Formula; Symmetry; Functional; Result
Al2Si2O7; C2/m; r2SCAN+D4; "conventional cell volume 213.3 Å³; number of formula units Z 2"
Ag5 Sn2 Sr1; Immm, no. 71; r²SCAN; volume of the unit cell (16 atoms) 367.4 Å³
L12 NbCo3; -; PET-OMat-S (machine-learned potential); unit-cell volume (Z = 1) 48.41 Å³
Br4 Ca1 Li2; C2/m, no. 12; r²SCAN; "unit-cell volume (14 atoms) 402.4 Å³; volume per atom 28.75 Å³"
Cd1 S1 Se1 Te2 Zn3; Pmm2, no. 25; PBE; "volume of the unit cell 216.5 Å³; number of atoms in the cell 8; volume per atom 27.06 Å³"
BPH5Br; Cmc21; r2SCAN+rVV10; volume of the unit cell (32 atoms) 443.2 Å³
Ag2 O3; Fdd2, no. 43; PBEsol; "conventional cell volume (40 atoms) 495.3 Å³; volume per atom 12.38 Å³"
Co2NbSi; Cmcm; r²SCAN; "cell volume (Z = 4) 200.2 Å³; volume per atom 12.51 Å³"
RhIn2; Fm-3m; r²SCAN; "conventional cell volume 253.6 Å³; number of atoms in the cell 12; volume per atom 21.13 Å³"
Cl1 F6 Na3 Sn2; R-3c, no. 167; r²SCAN; "cell volume V (hexagonal axes) 1219 Å³; number of formula units Z 6"
Co3NiSi4; R3; GFN1-xTB (tight binding); "unit-cell volume (hexagonal axes) 280.5 Å³; number of atoms in the cell 24"
Ta1 W7; P-4m2, no. 115; EAM (force field); "cell volume V (8 atoms) 134.5 Å³; volume per atom 16.81 Å³"
F4 Ge1 Tl2; Fmm2, no. 42; r²SCAN; "cell volume V 635.3 Å³; number of formula units Z 4"
In2 O1; Fd-3m, no. 227; PBEsol; cell volume (24 atoms) 1427 Å³
Ga3 Mg2 Zn1; P63/mmc, no. 194; LDA; "unit cell volume 204.8 Å³; number of atoms in the cell 12"
B1 Sb1; P63/mmc, no. 194; rev-vdW-DF2; "cell volume V 93.02 Å³; number of atoms in the cell 4"